DFT results

crystal; symmetry; case; method; remark; result
monoclinic intermetallic Mg2Ga2Al3(100) slab; No. 12; 9.5 Å film; mBEEF; -; density of states within about 0.2 eV of the Fermi level 0.262 states/eV per atom
tetragonal S2Sb3; No. 139; -; sX-LDA; -; density of states within about 0.2 eV of the Fermi level 0.319 states/eV per atom
monoclinic intermetallic Pd5IrAg2; No. 10; -; r²SCAN; -; density of states within about 0.2 eV of the Fermi level 1.159 states/eV per atom
tetragonal intermetallic W3V; No. 123; -; LAK; doubtful; density of states within about 0.2 eV of the Fermi level 0.343 states/eV per atom
tetragonal intermetallic Ta4NiAl; No. 97; -; HSE; -; density of states within about 0.2 eV of the Fermi level 0.766 states/eV per atom
MnP-type WP; Pnma; +2% uniaxial strain along [100]; GGA-PBEsol; -; "density of states within about 0.2 eV of the Fermi level 0.425 states/eV per atom; energy relative to the unstrained cell 4.537 meV/atom; uniaxial stress, positive in tension 4.744 GPa"
orthorhombic intermetallic PtCd3; No. 47; on the lattice of PtAu3; r²SCAN; -; "density of states within about 0.2 eV of the Fermi level 0.263 states/eV per atom; mean Fermi velocity 11.21 10⁵ m/s; Drude plasma energy (mean over directions) 7.889 eV; resistivity times mean free path, ρλ (mean over directions) 10.20 10⁻¹⁶ Ω m²"
tetragonal intermetallic Nb3Ru4Ti; No. 139; -; HISS; -; "density of states within about 0.2 eV of the Fermi level 0.611 states/eV per atom; shear modulus (Hill average) 107.6 GPa; Young's modulus (Hill average) 284.7 GPa; elastic constant C11 419.3 GPa; elastic constant C12 201.3 GPa; elastic constant C13 201.9 GPa"
orthorhombic lead germanide (PbGe); No. 44; -; MS2; -; density of states within about 0.2 eV of the Fermi level 0.220 states/eV per atom
trigonal Hf2Se3Te3V; No. 156; -; HSE; -; "density of states within about 0.2 eV of the Fermi level 0.148 states/eV per atom; spin polarisation near the Fermi level 29.44 %; largest spin moment on one atom 1.835 μB"
tetragonal barium silver aluminum selenide (BaAg2AlSe4); No. 121; -; vdW-DF-cx; -; density of states within about 0.2 eV of the Fermi level 0.393 states/eV per atom
hexagonal titanium telluride (Ti2Te); No. 194; -; HSE03; -; density of states within about 0.2 eV of the Fermi level 0.547 states/eV per atom
rhombohedral tin germanide (SnGe9); No. 160; -; r²SCAN; -; density of states within about 0.2 eV of the Fermi level 0.025 states/eV per atom
orthorhombic zirconium bismuth selenide (ZrBiSe); No. 71; -; optB88-vdW; -; density of states within about 0.2 eV of the Fermi level 0.254 states/eV per atom
omega-titanium; -; +1% uniaxial strain along [0001]; HSE12s; doubtful: the average over energy may be far from the value at the Fermi level itself, and can even change the other way; density of states within about 0.2 eV of the Fermi level 0.503 states/eV per atom
tetragonal manganese platinum silicide (MnPt7Si2); No. 139; -1% uniaxial strain along [001]; GGA-PBEsol; -; "density of states within about 0.2 eV of the Fermi level 0.439 states/eV per atom; spin polarisation near the Fermi level 10.06 %; largest spin moment on one atom 3.748 μB; energy relative to the unstrained cell 1.062 meV/atom; uniaxial stress, positive in tension -1.962 GPa"
tetragonal intermetallic Mg2YIr2; No. 139; -; r²SCAN+SOC; -; density of states within about 0.2 eV of the Fermi level 0.425 states/eV per atom
orthorhombic scandium titanium nitride (Sc2TiN3); No. 71; on the lattice of Sc2ZrN3; AM05; -; density of states within about 0.2 eV of the Fermi level 0.280 states/eV per atom
Ba2Ag3Ga; Pmm2; -; HSE; -; density of states within about 0.2 eV of the Fermi level 0.501 states/eV per atom
CsRb2RhO4; I-4m2; -; WC; -; "density of states within about 0.2 eV of the Fermi level 0.561 states/eV per atom; spin polarisation near the Fermi level 99.16 %; largest spin moment on one atom 0.895 μB"
tetragonal intermetallic TaW2Nb2; No. 139; -; PBEsol+SOC; -; density of states within about 0.2 eV of the Fermi level 0.836 states/eV per atom
tetragonal intermetallic Sc3Ru2Ga; No. 123; -; GGA-PBEsol; -; "density of states within about 0.2 eV of the Fermi level 0.496 states/eV per atom; shear modulus (Hill average) 60.86 GPa; Young's modulus (Hill average) 157.0 GPa; elastic constant C11 227.4 GPa; elastic constant C12 78.88 GPa; elastic constant C13 87.36 GPa"
monoclinic intermetallic MgAg8In2(100) slab; No. 12; 7.2 Å film; vdW-DF-C09; doubtful; density of states within about 0.2 eV of the Fermi level 0.314 states/eV per atom
tetragonal iridium silicide (Ir8Si); No. 139; -; r²SCAN; -; "density of states within about 0.2 eV of the Fermi level 1.103 states/eV per atom; shear modulus (Hill average) 118.3 GPa; Young's modulus (Hill average) 318.7 GPa; elastic constant C11 581.9 GPa; elastic constant C12 220.0 GPa; elastic constant C13 253.0 GPa"
Y3Pd2In3; P-62m; -2.4% biaxial strain in the (0001) plane, other dimensions held; rMS-RPBEl; -; "density of states within about 0.2 eV of the Fermi level 0.618 states/eV per atom; energy relative to the unstrained cell 16.40 meV/atom; mean in-plane stress, positive in tension -4.739 GPa"
tetragonal intermetallic RuAl7; No. 123; -; BEEF-vdW; -; density of states within about 0.2 eV of the Fermi level 0.412 states/eV per atom
tetragonal intermetallic Ta2V; No. 139; -; GGA-PBEsol; -; "density of states within about 0.2 eV of the Fermi level 1.499 states/eV per atom; mean Fermi velocity 4.077 10⁵ m/s; shear modulus (Hill average) 56.12 GPa; Young's modulus (Hill average) 154.1 GPa; elastic constant C11 293.1 GPa; elastic constant C12 146.1 GPa"
MgHfIrAl; F-43m; on the lattice of MgHfIrGa; SCAN; -; "density of states within about 0.2 eV of the Fermi level 0.180 states/eV per atom; mean Fermi velocity 3.177 10⁵ m/s"
LuCoIrGe2; I-4m2; on the lattice of LaCoIrGe2; HISS; -; density of states within about 0.2 eV of the Fermi level 0.209 states/eV per atom
CaPt2Ga2; -; (100) film, about 8 Å thick (on the ordered crystal's own axes), with Ba for the outermost Ca; HSE; -; density of states within about 0.2 eV of the Fermi level 0.380 states/eV per atom
cubic intermetallic W3Fe; No. 225; -; OFR2; not the ground state; "density of states within about 0.2 eV of the Fermi level 0.535 states/eV per atom; mean Fermi velocity 3.020 10⁵ m/s; spin polarisation near the Fermi level 21.14 %; largest spin moment on one atom 1.964 μB"
hexagonal C2InSiTi4; No. 187; -; r²SCAN; -; "density of states within about 0.2 eV of the Fermi level 0.391 states/eV per atom; shear modulus (Hill average) 115.1 GPa; Young's modulus (Hill average) 276.0 GPa; elastic constant C11 308.3 GPa; elastic constant C12 76.52 GPa; elastic constant C13 76.98 GPa"